Calculated properties

According to vdW-DF-cx, cubic SrZrO3 (space group Pm-3m) has a cell volume V of 70.84 Å³ and a number of formula units Z of 1. According to RPBE, Os2MgZn4Ga (space group R-3m) has a volume of the conventional unit cell (hexagonal axes) of 361.9 Å³ and a number of formula units Z of 3. At the MACE-MPA-0+D3(BJ) (machine-learned potential) level, NaS2TaO7 (space group Cmcm) shows a cell volume of 621.8 Å³, a number of atoms in the cell of 44 and a volume per atom of 14.13 Å³. At the r²SCAN+SOC level, TaTi2Mo9 (space group Immm) shows a cell volume (Z = 2) of 378.0 Å³. At the PBEsol level, trimanganese silicide (Mn3Si) (space group Fm-3m) (remark: doubtful) shows a cell volume (16 atoms) of 172.4 Å³ and a volume per atom of 10.78 Å³. At the PBEsol level, Sc2Co4BCSi2 (space group Amm2) shows a conventional cell volume (Z = 2) of 223.4 Å³ and a volume per atom of 11.17 Å³. According to r2SCAN, fluorite-type titanium(II) hydride has a volume of the unit cell (Z = 4) of 85.45 Å³. According to r²SCAN+D3(BJ), IrIn2O6 (space group Pnnm) has a cell volume V of 234.1 Å³, a number of atoms in the cell of 18 and a volume per atom of 13.00 Å³. According to PBEsol, yttrium monotelluride (YTe) (space group P-6m2) has a unit-cell volume of 56.43 Å³ and a number of atoms in the cell of 2. At the PBEsol level, HgZnSSe (space group R3m) shows a unit cell volume (hexagonal axes, 12 atoms) of 286.5 Å³ and a volume per atom of 23.88 Å³. According to r2SCAN, Rb2YScSe4 (space group P2/m) has a unit cell volume of 233.5 Å³ and a number of atoms in the cell of 8. According to PET-OMat-S (machine-learned potential), beta-elemental tin (space group I4_1/amd) has a volume of the conventional unit cell (4 atoms) of 113.9 Å³. According to PBEsol, BaSrAg4O4 (space group I-4m2) has a unit cell volume (20 atoms) of 346.6 Å³. According to PBE, TbRu2Si2 (space group I4/mmm) has a conventional cell volume (10 atoms) of 168.1 Å³. According to r²SCAN+rVV10, Cr2MoS2Se4 (space group P3m1) has a volume of the conventional unit cell (Z = 1) of 172.9 Å³. According to PBEsol, Ti2Pt6CuAg3 (space group Cm) has a unit cell volume of 359.3 Å³ and a number of atoms in the cell of 24. At the r2SCAN level, LiF2H (space group R-3m) shows a unit cell volume (hexagonal axes) of 98.05 Å³ and a number of atoms in the cell of 12. At the PET-OMat-S (machine-learned potential) level, CoCu2Ga (space group P4mm) shows a conventional cell volume (4 atoms) of 48.37 Å³ and a volume per atom of 12.09 Å³. At the LDA level, InGaAlSb3 (space group P3m1) shows a unit cell volume of 179.8 Å³ and a number of atoms in the cell of 6. According to PBEsol, Sc3BN4 (space group Imm2) has a cell volume V of 193.8 Å³, a number of atoms in the cell of 16 and a volume per atom of 12.11 Å³. At the r2SCAN level, cubic K2NaYF6 shows a unit cell volume of 664.8 Å³ and a number of atoms in the cell of 40. At the r2SCAN level, ordered Mg0.5Hg0.5Se (space group R3m) shows a unit cell volume (hexagonal axes, 12 atoms) of 334.4 Å³. According to PET-MAD-S 1.6 (machine-learned potential), BaCu2Al (space group Pmmn) has a cell volume V (8 atoms) of 185.0 Å³. At the GAM level, GaSc3N4 (space group Imm2) shows a unit cell volume of 213.4 Å³ and a number of formula units Z of 2.